{"formula": "orthorhombic SbVCl4I4", "sg": "Pmmm", "xc": "LDA", "unit cell volume [Å³]": 282.2, "number of atoms in the cell": 10}